Q: What does DFT-PBEsol give for LaAu2AgZn2 [P-3m1] (on the lattice of SrAu2AgZn2)?
A: The ρ0 × λ (∥ c) is 17.36 10⁻¹⁶ Ω m².

Q: What does DFT-PBEsol give for AlInLaGe2 [P3m1, no. 156]?
A: The ρ0 × λ (∥ c) is 93.41 10⁻¹⁶ Ω m².

Q: What does DFT-r2SCAN give for InNi2CuSb [P3m1, no. 156]?
A: The ρ0 × λ (∥ c) is 22.65 10⁻¹⁶ Ω m².